DFT results

Compound, Functional, Remark, log10 of the compensating charge concentration in cm⁻³
"SnSe, doped with 10^18.5 cm⁻³ Na and 10^19.4 cm⁻³ Pb, grown at 300 °C with anion share 1", VASP (PBEsol with hybrid band edges), an upper limit, 12
"CuGaO2 with 35% CuScO2, doped with 10^17.7 cm⁻³ Ca, grown at 650 °C with anion share 0.5 and copper share 0.6 and 10^0 bar of hydrogen, annealed at 500 °C", our DFT code (r2SCAN), "hydrogen from H2 or its compound with the anion, whichever gives it the lower chemical potential", 12.9
crystal of germanium grown at 600 °C with gallium impurities at a density of 10^19.63 cm⁻³, our DFT code (r2SCAN), an upper limit, 12
"MoS2 (dopant: Nb, doping density: 10^17/cm³, growth: 700 °C at anion share 0)", VASP (PBEsol), an upper limit, 12
"SnS (dopant: Na, doping density: 10^18.2/cm³, growth: 275 °C at anion share 1)", VASP (PBEsol with hybrid band edges), an upper limit, 12
"CuGaO2 with 10^18.5 lithium dopant atoms per cubic centimetre, synthesized at 900 °C with the anion share set to 0.4 and the copper share to 1", VASP (PBEsol with hybrid band edges), -, 16.75
"aluminum-doped GeO2 with a dopant concentration of 10^15 cm⁻³, annealed at 950 °C after growth at 950 °C, an anion share of 1 and a hydrogen partial pressure of 10^0 bar", HSE (33% exact exchange) defect energies in mass-action equations, "hydrogen from H2 or its compound with the anion, whichever gives it the lower chemical potential; an upper limit", 12
"CuI with 40% CuBr, doped with 10^18.5 cm⁻³ Li, grown at 275 °C with anion share 1", HSE (33% exact exchange) defect energies in mass action, -, 12.44